{"formula": "PuUSr₂O₆", "sg": "#14", "xc": "r²SCAN+U", "energy above hull [meV/atom]": 0.0, "density [g/cm³]": 7.86}
{"formula": "VMgO₂", "sg": "#166", "xc": "r²SCAN+U", "energy above hull [meV/atom]": 0.0, "density [g/cm³]": 4.61}
{"formula": "Mo₂FeS₄", "sg": "#15", "xc": "DFT-r2SCAN", "energy above hull [meV/atom]": 69, "cohesive energy [eV/atom]": 4.73, "density [g/cm³]": 5.42}
{"formula": "Sr₂TeCl₂", "sg": "#164", "xc": "r²SCAN+rVV10", "energy above hull [meV/atom]": 16, "cohesive energy [eV/atom]": 4.36, "density [g/cm³]": 3.93, "formation energy with spin-orbit coupling [eV/atom]": -2.556}
{"formula": "Pb₃BaI₈", "sg": "#166", "xc": "r²SCAN+rVV10", "energy above hull [meV/atom]": 42, "cohesive energy [eV/atom]": 2.96, "density [g/cm³]": 5.52, "formation energy with spin-orbit coupling [eV/atom]": -0.960}
{"formula": "Cs3MoS3", "sg": "C2/m", "xc": "r²SCAN+rVV10", "energy above hull [meV/atom]": 0.0, "cohesive energy [eV/atom]": 3.71, "density [g/cm³]": 4.03}
{"formula": "LaHP₂O₇·3H₂O", "sg": "#41", "xc": "r²SCAN+rVV10", "energy above hull [meV/atom]": 19, "cohesive energy [eV/atom]": 4.78, "density [g/cm³]": 2.93}
{"formula": "FeCaTl₂F₆", "sg": "#139", "xc": "r²SCAN+U", "energy above hull [meV/atom]": 14, "density [g/cm³]": 6.42, "formation energy with spin-orbit coupling [eV/atom]": -2.759}
{"formula": "CuMgP2O7", "sg": "P21/c", "xc": "r²SCAN+U", "energy above hull [meV/atom]": 0.0, "density [g/cm³]": 3.67}
{"formula": "EuRbAsS₃", "sg": "#14", "xc": "r²SCAN+rVV10", "energy above hull [meV/atom]": 12, "cohesive energy [eV/atom]": 3.95, "density [g/cm³]": 4.32}
{"formula": "SrLa2Br8", "sg": "C2/m", "xc": "r²SCAN+rVV10", "energy above hull [meV/atom]": 52, "cohesive energy [eV/atom]": 4.31, "density [g/cm³]": 4.63}
{"formula": "MoUO₅", "sg": "#15", "xc": "r²SCAN+U", "energy above hull [meV/atom]": 90, "density [g/cm³]": 7.19}